Computed values

When Co2 Fe8 Ga1 (No. 12) is calculated with r2SCAN, the unit cell volume (22 atoms) is 258.9 Å³.